Crystal, Space group, Functional, Result
O7 Sn2 Sr3, "Cmmm, #65", r2SCAN+rVV10, conventional cell volume (Z = 2) 340.2 Å³; volume per atom 14.17 Å³
akimotoite (MgSiO3), "R-3, #148", PBEsol, "conventional cell volume (hexagonal axes, 30 atoms) 265.1 Å³; volume per atom 8.835 Å³"
awaruite (FeNi3), -, EAM (force field), conventional cell volume 41.47 Å³; number of formula units Z 1; volume per atom 10.37 Å³
NiMnF6, R-3, r2SCAN+U, "conventional cell volume (hexagonal axes, 24 atoms) 275.0 Å³"
Co1 Fe1 Nb8 Si2, "P422, #89", MACE-MPA-0 (machine-learned potential), conventional cell volume (Z = 1) 194.5 Å³
Co1 Fe1 Si2, "P4/mmm, #123", PBEsol, conventional cell volume 41.34 Å³; number of formula units Z 1; volume per atom 10.34 Å³
Au4 Ga30 Pt1 Y5, "P4/m, #83", r2SCAN, conventional cell volume 758.8 Å³; number of atoms in the cell 40; volume per atom 18.97 Å³
In1 N2 Sc1, "P-6m2, #187", HSE06, conventional cell volume (4 atoms) 55.86 Å³